silver (110)/monolayer bismuth telluride junction by r2SCAN+rVV10 → unrelaxed work of separation 0.848 J/m², spacing 2.37 Å, work function of the contact 4.18 eV
HfSiS/monolayer bismuth oxyiodide junction by r2SCAN+rVV10 → unrelaxed work of separation 0.236 J/m², spacing 3.48 Å, work function of the contact 4.78 eV, change of vacuum level on adding the sheet -0.0476 eV